Calculated properties

DFT (PBEsol) run on PdNiRu2P2 (space group P-4m2) finished: unit-cell volume = 80.29 Å³, number of atoms in the cell = 6
r2SCAN meta-GGA run on InZnCuSe3 (space group Cm) finished: unit-cell volume = 575.5 Å³, number of formula units Z = 4
PET-OMat-S (machine-learned potential) run on Ni2Pd (space group C2/c) finished: unit-cell volume = 148.9 Å³, number of atoms in the cell = 12
DFT-LDA run on ZnCd2STe2 (space group Imm2) finished: unit-cell volume = 333.1 Å³, number of atoms in the cell = 12
GAM run on Al2FeMn4O (space group P-3m1) (remark: doubtful) finished: unit-cell volume (8 atoms) = 112.3 Å³
DFT (PBEsol) run on Sn3Ge (space group Cc) finished: unit-cell volume (48 atoms) = 1515 Å³
r2SCAN meta-GGA run on CrPt3O8 (space group P63mc) finished: unit-cell volume (24 atoms) = 276.2 Å³
r2SCAN+D4 run on β′-arsenic(III) telluride (space group P21/m) finished: unit-cell volume = 1158 Å³, number of atoms in the cell = 40, volume per atom = 28.94 Å³
r2SCAN meta-GGA run on TiPN3 (space group Pmc21) finished: unit-cell volume (Z = 2) = 120.1 Å³
r2SCANh run on Al31InC16Se8S8 (space group P1) finished: unit-cell volume (64 atoms) = 1018 Å³
HSE06+D3(BJ) run on InSbS3 (space group Cmc21) finished: unit-cell volume = 450.8 Å³, number of formula units Z = 4
r2SCAN meta-GGA run on VBa2NaO5 (space group Pnma) finished: unit-cell volume (36 atoms) = 589.7 Å³
r2SCAN+rVV10 run on BiLiSe2 (space group Fd-3m) finished: unit-cell volume (Z = 16) = 1530 Å³
HISS+SOC run on Cu2YAs2 (space group P-3m1) finished: unit-cell volume = 93.31 Å³, number of formula units Z = 1
r2SCAN+rVV10 run on GaGeAsO6 (space group P312) finished: unit-cell volume = 84.33 Å³, number of atoms in the cell = 9
MACE-MPA-0 (machine-learned potential) run on elemental silicon-I finished: unit-cell volume (8 atoms) = 163.4 Å³, volume per atom = 20.43 Å³